First-principles data

formula  symmetry  functional  result
tetragonal Sc2Sb2SeS  P4mm  PET-OMAD-S (machine-learned potential)  unit cell volume 130.2 Å³; number of formula units Z 1; volume per atom 21.69 Å³
tetragonal Be2SSe  I-42d  PBEsol+D3(BJ)  unit cell volume 240.8 Å³; number of atoms in the cell 16